Computed values

r2SCAN gives Zn4Si [Cmmm] a volume of the conventional unit cell of 158.2 Å³, a number of atoms in the cell of 10 and a volume per atom of 15.82 Å³.
MACE-MPA-0 (machine-learned potential) gives hexagonal GeSb<sub>2</sub>Te<sub>4</sub> [R-3m] a volume of the unit cell (hexagonal axes, 21 atoms) of 639.1 Å³.
PET-OMAD-S+D3(BJ) (machine-learned potential) gives HfSn2Se6 [C2/m] a cell volume of 425.0 Å³, a number of formula units Z of 2 and a volume per atom of 23.61 Å³.
PET-MAD-S 1.6 (machine-learned potential) gives cesium rhodium fluoride (Cs<sub>3</sub>RhF<sub>6</sub>) [R-3] a cell volume V (hexagonal axes) of 637.5 Å³ and a number of atoms in the cell of 30.
PBEsol gives As<sub>4</sub>Hg<sub>2</sub>PbSi [I-42m] a volume of the unit cell of 429.4 Å³ and a number of formula units Z of 2.
SevenNet-0+D3(BJ) (machine-learned potential) gives sodium arsenide (Na<sub>3</sub>As) [Fm-3m] a conventional cell volume of 343.5 Å³ and a number of formula units Z of 4.
r2SCAN predicts that potassium barium niobium oxide (KBaNbO<sub>4</sub>) [P-1] has a volume of the unit cell (Z = 2) of 261.0 Å³.
PBEsol gives orthorhombic GeNi [Pnma] a unit cell volume (Z = 4) of 104.8 Å³.
PBEsol gives GeHf<sub>2</sub>O<sub>8</sub>Ta [Pmm2] a unit-cell volume of 128.0 Å³ and a number of atoms in the cell of 12.
PBE predicts that Ge<sub>6</sub>HfSi<sub>5</sub> [Cm] has a unit cell volume (24 atoms) of 556.0 Å³.
PBE predicts that O<sub>2</sub>Si [Cc] has a volume of the unit cell of 379.3 Å³ and a number of atoms in the cell of 24.
PET-MAD-S 1.6 (machine-learned potential) predicts that In5Ga3Sb4As4 [R3m] has a cell volume (hexagonal axes, 48 atoms) of 1414 Å³.
r2SCAN gives the Ca-Cu compound CaCu<sub>5</sub> [P6/mmm] a cell volume of 88.82 Å³ and a number of formula units Z of 1.
PBEsol+D3(BJ)+SOC gives H<sub>4</sub>La<sub>2</sub>S<sub>2</sub>Sr [I4/mmm] a cell volume of 292.5 Å³ and a number of formula units Z of 2.
PBEsol gives yttrium manganese nickel germanide (Y<sub>2</sub>Mn<sub>3</sub>NiGe<sub>4</sub>) [C222] a volume of the conventional unit cell of 319.6 Å³, a number of formula units Z of 2 and a volume per atom of 15.98 Å³.
PBEsol gives GePd<sub>4</sub>Si [P-6] a unit cell volume of 258.1 Å³, a number of formula units Z of 3 and a volume per atom of 14.34 Å³.
r2SCAN+rVV10 gives C2H3O7PU [P21/c] a unit-cell volume of 645.1 Å³, a number of formula units Z of 4 and a volume per atom of 11.52 Å³.
PBEsol predicts that silver manganese tin sulfide (Ag<sub>2</sub>MnSnS<sub>4</sub>) [I-42m] has a conventional cell volume (16 atoms) of 360.5 Å³ and a volume per atom of 22.53 Å³.
r2SCAN+U gives CaTi2O4-type Cr<sub>2</sub>MgO<sub>4</sub> a unit cell volume (Z = 4) of 262.4 Å³.
LDA gives tungsten cobalt nickel silicide (W<sub>2</sub>CoNi<sub>2</sub>Si<sub>4</sub>) [P3m1] a volume of the unit cell of 121.5 Å³, a number of atoms in the cell of 9 and a volume per atom of 13.50 Å³.
PET-OMAD-S+D3(BJ) (machine-learned potential) predicts that YInAl2N4 [R3m] has a volume of the conventional unit cell (hexagonal axes, 24 atoms) of 254.3 Å³.
r2SCAN+rVV10 gives copper hafnium oxide (Cu<sub>4</sub>HfO<sub>4</sub>) [Pcca] a cell volume (Z = 4) of 452.9 Å³.
SevenNet-l3i5 (machine-learned potential) predicts that MoBO4 [I-4] (remark: doubtful: it relaxed to a cell whose proportions differ from the given one's by over 8%) has a unit cell volume (Z = 2) of 190.2 Å³.
sX-LDA predicts that the Li-Nb-Rh-Tl compound LiNbRhTl [F-43m] has a volume of the conventional unit cell of 248.5 Å³, a number of formula units Z of 4 and a volume per atom of 15.53 Å³.